First-principles data

When BaAg4Ga2 [Cmmm] is calculated with r²SCAN, the atomic volume is 21.7 Å3/atom. When the point defect Sb_Te in barium tritelluride (BaTe3) [P-42_1m, No. 113] (growth environment most conducive to this defect, lattice site 2c (0, 0.5, 0.12)) is calculated with r2SCAN+rVV10 with HSE06 band edges (remark: further charges may be stable), the formation energy with the Fermi level at midgap is 0.77 eV. We ran GGA-PBEsol on SrPtGe3 (strontium platinum germanide) [Fmm2, No. 42] and found that its average DOS within approximately ±0.4 eV of the Fermi level is 0.318 states/eV per atom. When SrPtZn2Ge (strontium platinum zinc germanide) [Imm2, No. 44] is calculated with r²SCAN, the L* (CIELAB colour) is 77, the redness (a*) is 4, the yellowness (b*) is 4 and the CIELAB chroma C* is 6.